Simulation summary

## orthorhombic Au4In [Imma, no. 74]
r2SCAN results
volume of the unit cell (Z = 4): 371.6 Å³

## Fe2WO6 [Fdd2]
r²SCAN+U results
cell volume (72 atoms): 831.6 Å³

## monoclinic NaSr2IrO6 [P21/c, no. 14]
r2SCAN results
unit cell volume (Z = 2): 268.4 Å³

## cubic FeNi3S4 [P-43m, no. 215]
PET-OMat-S (machine-learned potential) results
unit cell volume (Z = 1): 135.4 Å³

## CdZn2O3 [Imm2]
PBE results
unit cell volume (Z = 2): 165.2 Å³
volume per atom: 13.77 Å³

## orthorhombic Ti2VMoSi4 [Pmm2, no. 25]
PET-OMat-S (machine-learned potential) results
cell volume (Z = 1): 116.2 Å³
volume per atom: 14.53 Å³

## monoclinic Ta9Ir [C2/m, no. 12]
PET-OMat-S (machine-learned potential) results
unit-cell volume (20 atoms): 355.3 Å³

## monoclinic Bi2SnGeSb2Te8 [Pm, no. 6]
r²SCAN+rVV10 results
unit cell volume: 457.0 Å³
number of atoms in the cell: 14

## tetragonal Ta4VCrFe2 [P4/mmm, no. 123]
PBEsol results
volume of the unit cell (Z = 2): 227.3 Å³

## orthorhombic CdHgTe2 [Pmn21, no. 31]
PBE+D3(BJ) results
unit-cell volume: 277.3 Å³
number of atoms in the cell: 8
volume per atom: 34.66 Å³

## hexagonal TcOs [P-6m2, no. 187]
r2SCAN results
unit cell volume: 28.16 Å³
number of atoms in the cell: 2
volume per atom: 14.08 Å³

## PbGe9 [Imm2]
GFN1-xTB (tight binding) results
unit-cell volume (Z = 2): 514.7 Å³
volume per atom: 25.73 Å³

## orthorhombic La3SnSi [Cmmm, no. 65]
r2SCAN results
unit cell volume (20 atoms): 624.4 Å³

## CaLa2NpN4 [Fmm2]
r2SCAN results
cell volume (32 atoms): 548.8 Å³

## CaF2 [P42/mnm]
PET-OMat-S (machine-learned potential) results
conventional cell volume: 98.73 Å³
number of formula units Z: 2

## AcAg3F8 [Cm]
r2SCAN results
cell volume (24 atoms): 404.2 Å³

## FePtNi [P3m1]
EAM (force field) results
unit cell volume: 36.41 Å³
number of atoms in the cell: 3

## cubic ZrRuIrIn [F-43m, no. 216]
r2SCAN results
conventional cell volume (Z = 4): 270.2 Å³

## orthorhombic Ti3Pt4Cu [Pmma, no. 51]
r2SCAN results
volume of the conventional unit cell: 237.9 Å³
number of formula units Z: 2

## orthorhombic LaCuHg2 [Cmcm, no. 63]
r2SCAN results
cell volume (Z = 4): 376.8 Å³
volume per atom: 23.55 Å³

## Ag2CdSnSe2Te2 [Fmm2]
PET-OMat-S (machine-learned potential) results
cell volume: 1019 Å³
number of formula units Z: 4
volume per atom: 31.85 Å³

## Ga3AlP2As2 [R3m]
PBE results
unit cell volume (hexagonal axes): 533.8 Å³
number of atoms in the cell: 24

## Eu3Ga4Si6 [P-3m1]
PBE+U results
unit-cell volume: 288.1 Å³
number of atoms in the cell: 13
volume per atom: 22.16 Å³

## rutile MgF2 [P42/mnm]
r2SCAN results
unit cell volume: 65.08 Å³
number of formula units Z: 2
volume per atom: 10.85 Å³